a SnO₂ (100)/tetragonal HfO₂ (001) stack was studied in r2SCAN+rVV10, where its work of separation W_sep equals 1.98 J m⁻², its shortest nearest-neighbour distance across the interface equals 1.99 angstrom and its interface dipole equals 0.47 eV.
Within r2SCAN+rVV10, C36H28CuN2O2 in P-1 is found to have an opposite-spin valence band edge below the VBM of 0.11 eV and a conduction band edge splitting ΔEc between spin channels of 0.43 eV.
Within r2SCAN with HSE06 band edges, Tm on Li's site in Li2TaNbO6 in R3 (site 3a at 0 0 0) (remark: further charges may be stable; 4f levels left out) is found to have a charge-state transition level (2+/+) referenced to the VBM of 4.29 eV.
BL AgBiP₂S₆ was studied in r2SCAN+rVV10 (remark: this method failed a lab check: work of separation), where its ideal work of separation equals 0.306 J m⁻².